We ran r2SCAN+U+rVV10 on NiMn$_{2}$O$_{6}$ (C2/m, No. 12) and found that its energy above the hull (EAH) is 146 meV atom⁻¹ and its mass density is 4.79 g/cm3.

We ran r²SCAN on Rb$_{4}$AuSb (C2/c, No. 15) and found that its energy above the hull (EAH) is 30 meV atom⁻¹, its E$_{coh}$ is 1.91 eV/atom, its mass density is 4.11 g/cm3 and its spin-orbit-corrected formation energy per atom is -0.404 eV/atom.

When Rb$_{2}$KTl$_{3}$F$_{6}$ (C2/m, No. 12) is calculated with r²SCAN, the energy above the hull (EAH) is 29 meV atom⁻¹, the E$_{coh}$ is 3.51 eV/atom, the mass density is 6.05 g/cm3 and the spin-orbit-corrected formation energy per atom is -2.312 eV/atom.

When LiV$_{2}$(PO$_{4}$)(P$_{2}$O$_{7}$) (C2, No. 5) is calculated with r2SCAN+U, the energy above the hull (EAH) is 41 meV atom⁻¹ and the mass density is 3.19 g/cm3.